HSE12 predicts that CoMn [Pmma] (at 8 gigapascals) has a N(E) within ~0.2 eV of EF of 0.378 states/eV per atom and a ⟨vF⟩ of 6.623 10⁵ m/s. HSE gives SnIn₂Ag₄Sb [Pm] a N(E) within ~0.2 eV of EF of 0.303 states/eV per atom.